With r2SCAN+U, we obtain for manganoblödite (Na₂Mn(SO₄)₂·4H₂O) an elastic constant (C11) of 56.1 GPa, an elastic constant (C12) of 26.9 GPa, an elastic constant (C13) of 26.7 GPa, an elastic constant (C22) of 56.6 GPa, an elastic constant (C23) of 19.7 GPa and an elastic constant (C33) of 72.7 GPa.